DFT results

Hf-Zr-Pd compound HfZr2Pd2 [P4/mbm, #127] by r²SCAN => Hf-site V_zz 8.70 ×10²¹ V/m², electric field gradient asymmetry η at the hafnium nucleus 0.00, modulus of the hafnium nuclear quadrupole coupling e²Qq/h 709 MHz, position of the highest-frequency peak in the hafnium NQR spectrum 152 MHz, Zr-site V_zz 1.69 ×10²¹ V/m², electric field gradient asymmetry η at the zirconium nucleus 0.20
Ca-Mg-Cu compound CaMgCu [P-62m, #189] by r²SCAN => Ca-site V_zz -0.64 ×10²¹ V/m², electric field gradient asymmetry η at the calcium nucleus 0.30, modulus of the calcium nuclear quadrupole coupling e²Qq/h 0.627 MHz, position of the highest-frequency peak in the calcium NQR spectrum 0.133 MHz, Mg-site V_zz -0.52 ×10²¹ V/m², electric field gradient asymmetry η at the magnesium nucleus 0.69
CsGdNb6Cl18 (cesium gadolinium niobium chloride) [R3, #146] by r2SCAN+rVV10 => Cs-site V_zz 1.02 ×10²¹ V/m², electric field gradient asymmetry η at the cesium nucleus 0.00, modulus of the cesium nuclear quadrupole coupling e²Qq/h 0.085 MHz, position of the highest-frequency peak in the cesium NQR spectrum 0.018 MHz, Gd-site V_zz -1.86 ×10²¹ V/m², electric field gradient asymmetry η at the gadolinium nucleus 0.00
Na4ThS4 [C2/m] by r2SCAN+rVV10 => Th-site V_zz 16.9 ×10²¹ V/m², electric field gradient asymmetry η at the thorium nucleus 0.77, modulus of the thorium nuclear quadrupole coupling e²Qq/h 1268 MHz, position of the highest-frequency peak in the thorium NQR spectrum 349 MHz
HfZn3 [Cmcm] by r²SCAN => Hf-site V_zz -13.3 ×10²¹ V/m², electric field gradient asymmetry η at the hafnium nucleus 0.02, modulus of the hafnium nuclear quadrupole coupling e²Qq/h 1082 MHz, position of the highest-frequency peak in the hafnium NQR spectrum 232 MHz
Mg-Pd-Au compound MgPd4Au3 [I4/mmm, #139] by r²SCAN => Mg-site V_zz -0.17 ×10²¹ V/m², electric field gradient asymmetry η at the magnesium nucleus 0.00, modulus of the magnesium nuclear quadrupole coupling e²Qq/h 0.834 MHz, position of the highest-frequency peak in the magnesium NQR spectrum 0.250 MHz, Pd-site V_zz -2.41 ×10²¹ V/m², electric field gradient asymmetry η at the palladium nucleus 0.25
Y-Mg-Au compound Y3Mg4Au4 [Immm, #71] by r²SCAN => Mg-site V_zz -1.13 ×10²¹ V/m², electric field gradient asymmetry η at the magnesium nucleus 0.44, modulus of the magnesium nuclear quadrupole coupling e²Qq/h 5.44 MHz, position of the highest-frequency peak in the magnesium NQR spectrum 1.57 MHz
Cs3Mo2Br9 [P63/mmc] by r2SCAN+U+rVV10 => Mo-site V_zz -0.112 ×10²¹ V/m², electric field gradient asymmetry η at the molybdenum nucleus 0.17, modulus of the molybdenum nuclear quadrupole coupling e²Qq/h 0.060 MHz, position of the highest-frequency peak in the molybdenum NQR spectrum 0.018 MHz